Calculated properties

[r²SCAN] TlMnIO₆ (No. 149): Tl 6s PDOS per atom integrated over occupied states = 1.9, VBM-referenced center of mass of the occupied Tl 6s partial DOS = -2.16 eV, Tl 6p PDOS per atom integrated over occupied states = 0.4, VBM-referenced center of mass of the occupied Tl 6p partial DOS = -3.34 eV, Mn 3d PDOS per atom integrated over occupied states = 4.8, VBM-referenced center of mass of the occupied Mn 3d partial DOS = -3.34 eV
[r2SCAN+rVV10] Cs₂TeI₄Br₂ (No. 139): EFG V_zz (I) = 59.2 ×10²¹ V/m², EFG asymmetry parameter η at the I site = 0.00, I NQCC (absolute value) = 986 MHz, highest nuclear quadrupole resonance frequency of iodine = 296 MHz, EFG V_zz (Br) = 38.5 ×10²¹ V/m², EFG asymmetry parameter η at the Br site = 0.00
[r2SCAN+U shifted to the HSE06 gap] Ca4Al3CrSiBO14 (P1): refractive index (589 nm, 40° from c) = 1.71, principal refractive index at 589 nm (39° from b) = 1.73, 589 nm refractive index along an indicatrix axis inclined at 4° to a = 1.76
[r²SCAN] Li₂Ba₂Cd (No. 71): spectral width of the hyperbolic regime = 0.00 eV, interband ε_2 averaged over 800–2500 nm = 28
[r²SCAN] Cu₂Si (No. 189), neutral Si monovacancy (VSi) (site 1 of 2), 27-atom simulation cell: avg. 1NN radial relaxation around the defect (+ outward, − inward) = -0.002 Å, displacement d_max of the most displaced host atom = 0.092 Å
[r²SCAN] Mg₄PtCu (No. 97): incompressibility = 73 GPa
[rVV10] In₂Sb₂Se₃Te₃ (No. 12), two-dimensional (2D) nanosheet, 1L: density of states within about 0.2 eV of the Fermi energy = 0.574 states/eV per atom
[GW (G0W0 from r2SCAN)] alpha-PbF₂ (No. 62), start: r²SCAN: calculated energy gap = 6.83 eV [lab value: PbF2 (CaF2 type, Fm-3m): band gap 5.0 eV (approximate)]
[SevenNet-0 (machine-learned potential)] Y₄PdO₇ (No. 12) (remark: without LO-TO splitting): maximum zone-center phonon frequency (no LO-TO splitting) = 635 1/cm
[r2SCAN+U] AgCu₂PdF₈ (No. 12): EFG V_zz (Ag) = 18.2 ×10²¹ V/m², EFG asymmetry parameter η at the Ag site = 0.22, EFG V_zz (Cu) = -20.0 ×10²¹ V/m², EFG asymmetry parameter η at the Cu site = 0.10, Cu NQCC (absolute value) = 106 MHz, highest nuclear quadrupole resonance frequency of copper = 53.2 MHz
[HISS] Ta₅Mn₄Fe (No. 123), (110) slab, thickness t = 8.6 Å (remark: doubtful: it includes the strain energy of another functional's geometry): E_surf = 2.72 J/m²
[r2SCAN+U shifted to the HSE06 gap] MnVAsO₆ (No. 163): calculated energy difference ΔE (absorption onset minus band gap) = 0.35 eV, E_onset (direct absorption, α = 10/μm) = 2.08 eV, coefficient of direct absorption for 589 nm light = 12 per μm, η_max of an ideal 0.5 μm thick solar cell (direct transitions only) = 22.8 %
[r²SCAN] Rb₂KTlF₆ (No. 14): formation energy relative to the convex hull = 0.0 meV atom⁻¹, cohesive energy of the solid = 3.63 eV/atom, mass density = 4.49 g/cm³, ΔH_f (incl. SOC) = -2.650 eV/atom
[r²SCAN] CaMnAl₄ (No. 51): atomic volume = 18.3 Å^3/atom
[r2SCAN+rVV10] Pt₈GaAs (No. 83), (120) slab: E_surf = 1.46 J/m²
[r2SCAN+SOC] Zr₂TiNi₃PdAs₄ (No. 6), hole transport (remark: The undoped crystal's own electrons and holes change the coefficient by 10 μV/K or more up to 10²⁰ per cm³ at 300 K, up to 10²¹ at 600 K and up to 10²¹ at 900 K, and the second set's often at heavier doping and lower temperature too. Those values, of which some even have their sign reversed, hang on the overlap, and on giving electrons and holes the same relaxation time. r2SCAN can close a real gap. HSE06 gives these bands no gap): thermopower at 300 K for a doping level of 1e+18 cm⁻³ = -3 μV K⁻¹, thermopower at 300 K for a doping level of 1e+19 cm⁻³ = -3 μV K⁻¹, thermopower at 300 K for a doping level of 1e+20 cm⁻³ = 5 μV K⁻¹, thermopower at 300 K for a doping level of 1e+21 cm⁻³ = 34 μV K⁻¹
[r2SCAN+U+rVV10] VAsO4F (P212121): mass density = 3.45 g/cm³, signed distance to the hull of all other phases (positive above) = 68 meV atom⁻¹
[r²SCAN] YPd₈Cu₄ (No. 139): incompressibility = 162 GPa
[r²SCAN] CrTiO₄ (No. 14): magnetic moment per atom = 0.33 Bohr magnetons per atom
[r²SCAN] HfNi₂Zn (No. 194): atomic volume = 14.0 Å^3/atom
[EAM (force field)] Ti₃Mo (No. 65): incompressibility = 135 GPa
[r²SCAN] CrIr2Pd (R-3m): θ_CW = -1140 K
[r2SCAN+rVV10] melt-quenched amorphous 40.4ZnO·31.9GeO₂·21.3WO₃·6.4Ga₂O₃ (remark: a learned potential made the glass): constant-volume specific heat (harmonic approximation, 500 K) = 0.503 J/g·K, constant-volume specific heat (harmonic approximation, 600 K) = 0.522 J/g·K
[r2SCAN+rVV10 shifted to the HSE06 gap] Ra₃Te₂Se (No. 164): ordinary-ray index of refraction at a wavelength of 589 nm = 2.41, n_c(589 nm) = 2.42
[r2SCAN+U+rVV10] VMoO5 (P4/n), at 600 K: lattice thermal conductivity (k_L) = 3.0 W/(m·K), κ_lat without phonon-isotope scattering = 3.1 W/(m·K), lattice thermal conductivity at a crystallite size of 100 nm = 2.6 W/(m·K), thermal diffusivity due to phonons = 1.0 mm²/s, volumetric specific heat at constant volume = 2.94 MJ/(m³ K), heat-capacity-weighted anharmonic phonon linewidth as a percentage of frequency = 4.0
[r²SCAN] Rb₃LaAc₂O₆ (No. 12): E_form = -2.77 eV/atom
[HSE06+SOC] BaCa(SO₄)₂ (No. 164), hole transport: thermopower at 300 K for a doping level of 1e+18 cm⁻³ = 665 μV K⁻¹, thermopower at 300 K for a doping level of 1e+19 cm⁻³ = 467 μV K⁻¹, thermopower at 300 K for a doping level of 1e+20 cm⁻³ = 272 μV K⁻¹, thermopower at 300 K for a doping level of 1e+21 cm⁻³ = 102 μV K⁻¹
[r2SCAN+rVV10] C₁₆H₁₂CdN₁₀O₆ (No. 2): elastic stiffness C45 = -0.8 GPa, elastic stiffness C46 = -4.3 GPa, elastic stiffness C56 = 1.2 GPa
[r2SCAN+rVV10] Rb3La2NdTe6 (C2/m) (remark: 4f levels left out): formation energy relative to the convex hull = 0.0 meV atom⁻¹, mass density = 5.01 g/cm³
[r2SCAN+U+rVV10] Rb₂NiCl₇ (No. 15): magnetic moment per atom = 0.10 Bohr magnetons per atom
[r²SCAN] YTaIr2Al (I-4m2): EFG V_zz (Al) = 0.78 ×10²¹ V/m², EFG asymmetry parameter η at the Al site = 0.00, Al NQCC (absolute value) = 2.75 MHz, highest nuclear quadrupole resonance frequency of aluminum = 0.824 MHz
[r²SCAN] LiPbRhF₆ (No. 163): formation energy relative to the convex hull = 9 meV atom⁻¹, cohesive energy of the solid = 4.06 eV/atom, mass density = 5.64 g/cm³, ΔH_f (incl. SOC) = -2.343 eV/atom